With r2SCAN meta-GGA, we obtain for YSc<sub>2</sub>Zr<sub>3</sub>N<sub>6</sub> in C2/m, monoclinic an electric field gradient V<sub>zz</sub> at Y of -0.35 ×10²¹ V/m², a quadrupole asymmetry parameter for yttrium of 0.51, an electric field gradient V<sub>zz</sub> at Sc of 0.16 ×10²¹ V/m², a quadrupole asymmetry parameter for scandium of 1, an absolute value of eQV_zz/h at the scandium nucleus of 0.875 MHz and a highest pure quadrupole resonance frequency of scandium of 0.167 MHz.

With r2SCAN meta-GGA, we obtain for Ba<sub>2</sub>Pt<sub>2</sub>Au in Immm, orthorhombic an electric field gradient V<sub>zz</sub> at Ba of -8.40 ×10²¹ V/m², a quadrupole asymmetry parameter for barium of 0.95, an absolute value of eQV_zz/h at the barium nucleus of 47.9 MHz and a highest pure quadrupole resonance frequency of barium of 27.3 MHz.

With r2SCAN meta-GGA, we obtain for FeCoGa<sub>2</sub> in I4/mmm, tetragonal an electric field gradient V<sub>zz</sub> at Ga of -2.74 ×10²¹ V/m², a quadrupole asymmetry parameter for gallium of 0.00, an absolute value of eQV_zz/h at the gallium nucleus of 11.3 MHz and a highest pure quadrupole resonance frequency of gallium of 5.67 MHz.

With r²SCAN+rVV10, we obtain for CsK<sub>4</sub>CuSb<sub>2</sub> in R-3m, rhombohedral an electric field gradient V<sub>zz</sub> at Cs of 0.032 ×10²¹ V/m², a quadrupole asymmetry parameter for cesium of 0.00, an absolute value of eQV_zz/h at the cesium nucleus of 0.0027 MHz, a highest pure quadrupole resonance frequency of cesium of 0.0006 MHz, an electric field gradient V<sub>zz</sub> at Cu of -8.01 ×10²¹ V/m² and a quadrupole asymmetry parameter for copper of 0.00.

With r2SCAN meta-GGA, we obtain for ThCr<sub>2</sub>Si<sub>2</sub> in I4/mmm, tetragonal an electric field gradient V<sub>zz</sub> at Th of -5.49 ×10²¹ V/m², a quadrupole asymmetry parameter for thorium of 0.00, an absolute value of eQV_zz/h at the thorium nucleus of 413 MHz, a highest pure quadrupole resonance frequency of thorium of 124 MHz, an electric field gradient V<sub>zz</sub> at Cr of 1.83 ×10²¹ V/m² and a quadrupole asymmetry parameter for chromium of 0.00.

Calculations on Cs<sub>3</sub>CrF<sub>6</sub> in C2/m, monoclinic with r²SCAN+U yield an electric field gradient V<sub>zz</sub> at Cr of -0.056 ×10²¹ V/m², a quadrupole asymmetry parameter for chromium of 1, an absolute value of eQV_zz/h at the chromium nucleus of 0.203 MHz and a highest pure quadrupole resonance frequency of chromium of 0.117 MHz.

Calculations on Ba<sub>4</sub>PtN in C2/m, monoclinic with r²SCAN+rVV10 yield an electric field gradient V<sub>zz</sub> at N of -1.44 ×10²¹ V/m², a quadrupole asymmetry parameter for nitrogen of 0.23, an absolute value of eQV_zz/h at the nitrogen nucleus of 0.710 MHz and a highest pure quadrupole resonance frequency of nitrogen of 0.572 MHz.

Calculations on ScMgAl4 in F-43m with r2SCAN meta-GGA yield an electric field gradient V<sub>zz</sub> at Sc of 0.00 ×10²¹ V/m², an electric field gradient V<sub>zz</sub> at Mg of 0.00 ×10²¹ V/m², an electric field gradient V<sub>zz</sub> at Al of -0.09 ×10²¹ V/m², a quadrupole asymmetry parameter for aluminum of 0.00, an absolute value of eQV_zz/h at the aluminum nucleus of 0.334 MHz and a highest pure quadrupole resonance frequency of aluminum of 0.100 MHz.

Calculations on K2MgI4 in P21/m with r²SCAN+rVV10 yield an electric field gradient V<sub>zz</sub> at Mg of 0.37 ×10²¹ V/m², a quadrupole asymmetry parameter for magnesium of 0.12, an absolute value of eQV_zz/h at the magnesium nucleus of 1.77 MHz and a highest pure quadrupole resonance frequency of magnesium of 0.529 MHz.

Calculations on Zr2IBr5 in Amm2 with r²SCAN+rVV10 yield an electric field gradient V<sub>zz</sub> at Zr of -12.7 ×10²¹ V/m², a quadrupole asymmetry parameter for zirconium of 0.01, an absolute value of eQV_zz/h at the zirconium nucleus of 54.2 MHz, a highest pure quadrupole resonance frequency of zirconium of 16.3 MHz, an electric field gradient V<sub>zz</sub> at I of 13.3 ×10²¹ V/m² and a quadrupole asymmetry parameter for iodine of 0.95.

Calculations on Ba2CeSnS6 in P21/c with r²SCAN+rVV10 yield an electric field gradient V<sub>zz</sub> at Sn of 1.20 ×10²¹ V/m² and a quadrupole asymmetry parameter for tin of 0.68.

With r²SCAN+U, we obtain for lithium hexafluoromanganate(IV) (Li<sub>2</sub>MnF<sub>6</sub>) in P-3m1, trigonal an electric field gradient V<sub>zz</sub> at Li of -0.071 ×10²¹ V/m², a quadrupole asymmetry parameter for lithium of 0.45, an absolute value of eQV_zz/h at the lithium nucleus of 0.068 MHz and a highest pure quadrupole resonance frequency of lithium of 0.035 MHz.